hexagonal TaSiC₂ (space group No. 186) was studied in PBE, where its volume of the conventional unit cell equals 99.03 Å³, its number of formula units Z equals 2 and its volume per atom equals 12.38 Å³.

orthorhombic Na₃Li₂I₅ (space group No. 44) was studied in PBEsol+D3(BJ), where its volume of the conventional unit cell equals 625.9 Å³, its number of formula units Z equals 2 and its volume per atom equals 31.29 Å³.